Computed values

amorphous Sb17Ge5Se78 | r²SCAN+rVV10 (remark: a learned potential made the glass) | vibrational entropy at 300 K 5.34 k_B per atom | zero-point energy 23.7 meV/atom
Se0.76S0.14As0.1 glass | r²SCAN+rVV10 (remark: a learned potential made the glass) | vibrational entropy at 300 K 5.14 k_B per atom | zero-point energy 27.0 meV/atom
amorphous Sb19Ge12Se69 | r²SCAN+rVV10 (remark: a learned potential made the glass) | vibrational entropy at 300 K 5.16 k_B per atom | zero-point energy 24.8 meV/atom
a-(HfO2)0.648(Al2O3)0.136(MgO)0.216 | r²SCAN+rVV10 (remark: a learned potential made the glass) | vibrational entropy at 300 K 2.18 k_B per atom | zero-point energy 73.4 meV/atom
SiNH glass (atomic ratio Si:N:H = 78:6:16, ρ = 2.285 g/cm³) | r²SCAN+rVV10 (remark: a learned potential made the glass) | vibrational entropy at 300 K 2.10 k_B per atom | zero-point energy 88.5 meV/atom
amorphous Nb61La17Ti12Si10 oxide | r²SCAN+rVV10 (remark: a learned potential made the glass) | vibrational entropy at 300 K 2.36 k_B per atom | zero-point energy 72.7 meV/atom
Ga0.4Sn0.36Zn0.24O1.56 glass | r²SCAN+rVV10 (remark: a learned potential made the glass) | vibrational entropy at 300 K 2.43 k_B per atom | zero-point energy 67.7 meV/atom
amorphous Fe72B28 | r2SCAN meta-GGA (remark: a learned potential made the glass) | vibrational entropy at 300 K 2.75 k_B per atom | zero-point energy 54.3 meV/atom
boron aluminum silicon oxynitride glass (B0.46Al0.28Si0.26O0.652N0.652) | r²SCAN+rVV10 (remark: a learned potential made the glass) | vibrational entropy at 300 K 1.35 k_B per atom | zero-point energy 117 meV/atom
silicon-carbon glass (91 at.% Si and 9 at.% C, ρ = 2.411 g/cm³) | r²SCAN+rVV10 (remark: a learned potential made the glass) | vibrational entropy at 300 K 2.31 k_B per atom | zero-point energy 64.9 meV/atom
Zn0.4Ga0.24Si0.21Sn0.15O1.48 glass | r²SCAN+rVV10 (remark: a learned potential made the glass) | vibrational entropy at 300 K 2.37 k_B per atom | zero-point energy 74.4 meV/atom
Si0.54La0.4B0.06O1.77 glass | r²SCAN+rVV10 (remark: a learned potential made the glass) | vibrational entropy at 300 K 2.23 k_B per atom | zero-point energy 85.8 meV/atom
Hf0.47Si0.31Zr0.13Mg0.09O1.91 glass | r²SCAN+rVV10 (remark: a learned potential made the glass) | vibrational entropy at 300 K 2.15 k_B per atom | zero-point energy 79.6 meV/atom
Hf0.62Nb0.38O2.19 glass | r²SCAN+rVV10 (remark: a learned potential made the glass) | vibrational entropy at 300 K 2.37 k_B per atom | zero-point energy 69.8 meV/atom
an amorphous solid of 70.0% TeO2, 19.0% WO3, 7.0% Na2O, 4.0% Nb2O5 by moles | r²SCAN+rVV10 (remark: a learned potential made the glass) | vibrational entropy at 300 K 2.79 k_B per atom | zero-point energy 64.8 meV/atom
Te0.66Si0.23Ge0.11 glass | r²SCAN+rVV10 (remark: a learned potential made the glass) | vibrational entropy at 300 K 5.17 k_B per atom | zero-point energy 27.9 meV/atom
silicon magnesium oxynitride glass (Si0.8Mg0.2O1.4N0.267) | r²SCAN+rVV10 (remark: a learned potential made the glass) | vibrational entropy at 300 K 1.62 k_B per atom | zero-point energy 101 meV/atom
Ni0.65Ta0.3B0.05 glass | r2SCAN meta-GGA (remark: a learned potential made the glass; some cells are partly ordered) | vibrational entropy at 300 K 3.85 k_B per atom | zero-point energy 35.4 meV/atom
Ti0.7Zr0.22Cu0.08 glass | r2SCAN meta-GGA (remark: a learned potential made the glass) | vibrational entropy at 300 K 4.03 k_B per atom | zero-point energy 31.6 meV/atom
Sn0.51Ga0.49O1.75 glass | r²SCAN+rVV10 (remark: a learned potential made the glass) | vibrational entropy at 300 K 2.31 k_B per atom | zero-point energy 70.2 meV/atom
W0.3Ni0.25P0.25Ta0.2 glass | r2SCAN meta-GGA (remark: a learned potential made the glass) | vibrational entropy at 300 K 3.85 k_B per atom | zero-point energy 36.2 meV/atom
Hf0.52Ta0.48O2.24 glass | r²SCAN+rVV10 (remark: a learned potential made the glass) | vibrational entropy at 300 K 2.42 k_B per atom | zero-point energy 70.0 meV/atom
amorphous Si64Zn24Ti12 oxide | r²SCAN+rVV10 (remark: a learned potential made the glass) | vibrational entropy at 300 K 2.00 k_B per atom | zero-point energy 92.5 meV/atom
amorphous Al70Si25Zr5 oxide | r²SCAN+rVV10 (remark: a learned potential made the glass) | vibrational entropy at 300 K 1.64 k_B per atom | zero-point energy 93.8 meV/atom